Formula & Space group & System & Method & Mean isomer shift against Ru metal [mm/s] \\
\hline
Ti5MnRu4 & P4/mmm & 99Ru Mössbauer spectrum & r²SCAN & 0.05 \\